ordered Cd$_{0.25}$Hg$_{0.5}$Zn$_{0.25}$Te (P-42m), Sb substituting for Zn (SbZn), site fraction 1/4 | DFT-r2SCAN | a-axis length: 6.502 Å | unit-cell parameter c: 6.566 Å | mean dopant-site bond length (CN = 4): 3.002 Å | per-atom volume change ΔV/V$_0$: 3.457 %
orthorhombic SrSi$_6$N$_8$(100) with a cubic LaS(100) overlayer | r²SCAN+rVV10 | shortest interatomic distance across the interface: 2.26 Å | interface dipole Δ: -2.58 eV
N2 Na2 Ta1 (R-3m) | r²SCAN+rVV10 | minimum principal-axis plasma energy ħω_p,min: 1.04 eV | ratio of the second-largest to the largest principal plasma energy: 1 | flat-surface absorptance averaged over the solar spectrum: 67 % | luminous transmittance in daylight (10 nm film): 72 % | −ε′/ε″ (1064 nm): 0.71 | reflectance at 1064 nm: 54 %
(001) B1 La1 N1 Ru1 surface (P4/nmm), N termination above La | DFT-r2SCAN | E$_{surf}$: 0.88 J m⁻²
ordered BaTe$_{0.5}$Se$_{2.5}$ (Cm), holes | HSE06 + SOC | (PF/τ)_max (300 K): 16 ×10¹⁰ W/(m K² s) | (PF/τ)_max (600 K): 41 ×10¹⁰ W/(m K² s) | (PF/τ)_max (900 K): 61 ×10¹⁰ W/(m K² s)
C4 Ta3 Ti1 (Pm-3m) | PBEsol + SOC | superconducting gap parameter Δ: 0.78 meV | superconducting gap spread: 32 % | London penetration length: 35 nm | coherence length in the superconducting state: 140 nm | renormalized Sommerfeld coefficient γ$_0$(1 + λ$_{ep}$): 9.4 mJ/(K² mol of formula units) | sum of the spin-up and spin-down DOS at the Fermi energy: 0.31 per eV per atom
Bi1 Cu2 La1 O2 Se2 (P4mm), Pb substituting for Bi (PbBi), in the growth limit that most favours this defect | r²SCAN with HSE06 band edges | defect formation energy of the 0 charge state for E$_F$ at the valence band edge: 0.72 eV | defect formation energy of the -1 charge state for E$_F$ at the valence band edge: 0.73 eV
P-3m1 PdTe2(0001) on Fm-3m BaTe(100) | r²SCAN+rVV10 | shortest interatomic distance across the interface: 3.55 Å | interface dipole Δ: 0.985 eV
LiAlGe (F-43m), at 600 K | DFT-r2SCAN | phonon frequency at which cumulative κ$_{lat}$ reaches 50% of the total: 68 cm-1 | phonon frequency at which cumulative κ$_{lat}$ reaches 90% of the total: 152 cm-1
Te2 W1 (R3m), electrons in the conduction band | r²SCAN + SOC (remark: The undoped crystal's own electrons and holes change the coefficient by 10 μV/K or more up to 10¹⁹ per cm³ at 900 K, and the second set's often at heavier doping and lower temperature too. Those values hang on the gap, and on giving electrons and holes the same relaxation time. r2SCAN usually makes a gap too narrow. HSE06 gives these bands a gap of 0.96 eV) | thermoelectric power (TEP) at 900 K with doping of 1e+18 per cubic centimetre: -264 uV/K | thermoelectric power (TEP) at 900 K with doping of 1e+19 per cubic centimetre: -495 uV/K | thermoelectric power (TEP) at 900 K with doping of 1e+20 per cubic centimetre: -326 uV/K | thermoelectric power (TEP) at 900 K with doping of 1e+21 per cubic centimetre: -147 uV/K
Cu(O2)F2 (C2/m) | r²SCAN+rVV10 | theoretical direct band gap deformation potential ∂E$_g$,dir/∂ln V: 1.80 eV | slope of ln(magnetic moment) vs. ln(volume): 0.09 | modulus of hydrostatic compression: 14.8 GPa
Au3 Tm1 (Pmmn) | DFT-r2SCAN | elastic stiffness C44: 48.5 GPa | elastic stiffness C55: 23.6 GPa | elastic stiffness C66: 30.7 GPa
ordered K$_{1.5}$Li$_{0.5}$PaSe$_3$ (C2/m) | r²SCAN+rVV10 | main component V$_{zz}$ of the EFG tensor at Li: 0.022 ×10²¹ V/m² | quadrupole asymmetry parameter for lithium: 0.21 | magnitude of C$_Q$(Li): 0.022 MHz | highest NQR transition frequency for Li: 0.011 MHz
Ba2GeSb4S10 (P42/mbc), Sn on Sb's site, site 8h at 0.13 0.41 0 | r²SCAN+rVV10 with HSE06 band edges (remark: further charges may be stable) | unpaired-spin count for q = 0: 1 | unpaired-spin count for q = -1: 0.00
B1 Si1 W4 (P4/mcc) | DFT-r2SCAN (remark: metallic, and in good metals electrons carry most of the heat) | bulk modulus divided by modulus of rigidity: 1.97 | longitudinal sound velocity: 5.77 km s⁻¹ | shear-wave speed c$_s$: 3.17 km s⁻¹ | average sound velocity: 3.54 km s⁻¹ | characteristic Debye temperature Θ: 444 K | glass limit of κ$_{lat}$: 1.2 W/(m K)
C12H9O3PSe (R3c) | r²SCAN+rVV10 | main component V$_{zz}$ of the EFG tensor at P: -1.36 ×10²¹ V/m² | quadrupole asymmetry parameter for phosphorus: 0.00 | main component V$_{zz}$ of the EFG tensor at O: 13.8 ×10²¹ V/m² | quadrupole asymmetry parameter for oxygen: 0.09 | magnitude of C$_Q$(O): 8.53 MHz | highest NQR transition frequency for O: 2.56 MHz
Sb2 Sc3 Te1 (P6$_3$/mmc), neutral Te self-interstitial (Te$_{i}$), 48-atom supercell, referenced to the pure elements | MS-B86bl (remark: doubtful: it includes the strain energy of another functional's geometry) | E$_{form}$: 3.52 eV
ZrTi2NiPd3As4 (Pm) | DFT-r2SCAN | V/N: 16.6 Å^3/atom
Al4 Zn1 (I4/m) | DFT-r2SCAN | DOS at the Fermi level: 0.35 per eV per atom
Sc$_2$InC MAX phase | DFT-r2SCAN | theoretical bandgap energy: 0.00 eV
Au1 In1 S2 (R-3m) | DFT-r2SCAN | electron DOS effective mass: 0.23 mₑ | 300 K effective density of conduction-band states N$_C$: 2.7e+18 cm^-3 | energy separation to the next conduction band: 2.54 eV | m$_h$: 0.63 mₑ | hole density-of-states effective mass: 3.9 mₑ | effective valence band density of states (300 K): 2e+20 cm^-3
Ca8 Pt2 Rh3 (Cmmm) | DFT-r2SCAN | DOS at the Fermi level: 0.60 per eV per atom
Ag5 Cd1 Mg2 (P4/mmm) | r²SCAN+rVV10 | V/N: 17.6 Å^3/atom
Se1 Te1 Zr1 (P3m1) | r²SCAN+rVV10 | average atomic basin volume of zirconium from Bader analysis: 14.2 Å3 | average atomic basin volume of tellurium from Bader analysis: 38.2 Å3 | average atomic basin volume of selenium from Bader analysis: 32.7 Å3